Simulation summary

Task: estimate the r2SCAN+rVV10 with HSE06 band edges result for a P6₃mc GaN(10-10)/Cmc2₁ Si₂N₂O(110) heterostructure.
Answer: valence band step from Si₂N₂O to GaN 0.358 eV and conduction band step from Si₂N₂O to GaN -3.09 eV

Q: What does r2SCAN with HSE06 band edges give for calcium ethanedioate (#53) (remark: only lower bounds)?
A: The n-type doping limit below the CBM is 0.33 eV.

Task: estimate the DFT (r2SCAN) result for Ga₃LaRh₂ (#191).
Answer: nearest-neighbour Rh–Ga distance 2.60 Å and nearest-neighbour La–Rh distance 3.17 Å

Q: What does DFT (r2SCAN) give for Ba2Pd6GaSn (C2/m)?
A: The CIE L* is 77, the colour parameter a* is -1, the b* coordinate in CIELAB colour space is -3 and the metric chroma C*ab is 3.

Q: What does DFT (r2SCAN) give for the (10-1) C₆Cs₂FeN₆Rb surface (#14) (top layer N, then C, N and N)?
A: The atom-projected moment m of the Fe atoms closest to the surface is 0.87 Bohr magnetons.

Q: What does r2SCAN+rVV10 give for neutral V_Co in CoFe₃ (#65) (32-atom cell, Co-rich growth conditions) (remark: doubtful: it includes the strain energy of another functional's geometry)?
A: The formation enthalpy is 2.69 eV.

Q: What does r2SCAN+U+rVV10 shifted to the HSE06 gap give for I₇OV₃ (#156)?
A: The long-wavelength refractive index is 2.71, the ion-clamped dielectric constant is 7.32, the n at 589 nm is 2.21, the double refraction at long wavelengths is 0.473, the birefringence (λ = 589 nm) is 0.328 and the photon energy at which the direct absorption coefficient reaches 1 μm⁻¹ is 1.26 eV.

Q: What does r2SCAN+rVV10 give for C2/c LiTa₃O₈(110) on a C222₁ Y₃TaO₇(100) substrate?
A: The interfacial work of separation is 1.73 J m-2, the shortest interatomic distance across the interface is 1.86 Å and the interface dipole potential step ΔV is 2.47 eV.

Task: estimate the DFT (r2SCAN) result for high-temperature barium metasilicate (temperature: 300 K).
Answer: lattice thermal conductivity κL for 100 nm grains 1.2 W/m·K and constant-volume heat capacity 1.83 MJ/(m³ K)

Task: estimate the DFT (r2SCAN) result for the (001) Cu₂SSe₃SiZn surface (#8) (top layer a half-occupied layer of Cu, then SeS, from the bulk band edges).
Answer: surface electron affinity (EA) 3.75 eV

Task: estimate the DFT-PBEsol result for Si substituting for In in La3InO (R-3m) (1 in 7).
Answer: substitutional energy 0.30 eV

Task: estimate the DFT (r2SCAN) result for CoTaZn (#63).
Answer: mean atomic volume 13.7 A^3/atom

Task: estimate the DFT (r2SCAN) result for BaCu4Sb2 (R-3m).
Answer: calculated band-gap energy 0.00 eV

Q: What does DFT (r2SCAN) give for BaMoO₃ (#194)?
A: The highest magnetic moment on any atom is 0.65 Bohr magnetons, the volume magnetization μ0M is 0.00 T and the absolute spin polarisation at the Fermi level is 0.00 %.

Q: What does DFT (r2SCAN) give for NbOsRh2 (C2/m)?
A: The a is 5.458 Å, the unit cell dimension b is 5.458 Å, the c-axis lattice parameter is 3.917 Å, the ρ_calc is 13.92 g cm⁻³, the average nearest-neighbor distance is 2.729 Å and the average distance d_avg from Nb to the 12 nearest atoms is 2.743 Å.

Q: What does DFT (r2SCAN) give for BaO₆PbSi₂ (#63)?
A: The Frohlich constant for electrons is 3.43, the electron polaron binding energy Ep is 179 meV, the conduction-band polaron mass is 2.0 m_e and the average longitudinal optical (LO) phonon energy is 50 meV.